| Compound | Space group | Method | Result |
|---|---|---|---|
| Cs2K2Mg4Sb3As | I4mm | LDA | unit cell volume (24 atoms) 748.6 Å³ |
| AgAlSe2 | P-4m2, No. 115 | HISS | unit cell volume (Z = 1) 98.03 Å³ |
| MgCuSi | C2/m, No. 12 | r2SCAN | unit cell volume 183.5 Å³; number of atoms in the cell 12 |
| Ca4BaTe5 | I4/mmm, No. 139 | r2SCAN+rVV10 | unit cell volume (20 atoms) 690.3 Å³ |
| Mg3Cu2In | P4/mmm, No. 123 | r2SCAN | unit cell volume 106.2 Å³; number of formula units Z 1 |
| Li2O | Fm-3m | PET-MAD-S 1.6 (machine-learned potential) | unit cell volume (12 atoms) 95.61 Å³ |
| CaHfNb2B8 | Immm, No. 71 | HSEsol | unit cell volume (Z = 2) 231.6 Å³ |
| Ca2Pd5Au12 | R-3m, No. 166 | r2SCAN | unit cell volume (hexagonal axes, 57 atoms) 1067 Å³ |
| KRhO2 | P-3m1, No. 164 | r2SCAN+D3(BJ)-ATM | unit cell volume 50.98 Å³; number of formula units Z 1 |
| PtIr | P-3m1, No. 164 | PBEsol | unit cell volume (4 atoms) 58.57 Å³ |
| ScTiAl4 | F-43m, No. 216 | r2SCAN | unit cell volume (24 atoms) 405.2 Å³ |
| MgSc2PbO6 | Imm2, No. 44 | SevenNet-l3i5+D3(BJ) (machine-learned potential) | unit cell volume (Z = 2) 245.0 Å³ |